Simulation summary

| Formula | Space group | Theory | Result |
|---|---|---|---|
| MnFeSe2I | C2/m | r2SCAN+rVV10 | E_f -0.56 eV/atom |
| Ir3Te2Se6 | R-3 | DFT (r2SCAN) | net spin moment 0.00 μ_B/atom |